1. MgCdTe2 [P-4m2]: AMSET without the carriers' screening of phonons (r2SCAN's bands fitted to HSE06's, with spin-orbit coupling) Fröhlich scattering fraction for electrons in the impurity-free crystal at 600 K 97 %, AMSET n-type PF_best/PF_worst at 600 K and the optimal doping for the best axis 1.1, maximum n-type power factor along the best axis at 600 K (AMSET) 3.9 μW/(cm K²), AMSET n-type conductivity at 600 K for n = 10¹⁹ cm⁻³ 133 S/cm, electron drift mobility μ computed using AMSET at a carrier density of 10¹⁹ cm⁻³ and 600 K 83 cm² V⁻¹ s⁻¹